Simulation summary

formula  symmetry  theory  small-sphere absorption in water over the 400–700 nm range [μm²/μm³]  small-sphere absorption in water over the 700–1350 nm range [μm²/μm³]
Co7Ni2  P-31m  r2SCAN  13  3.4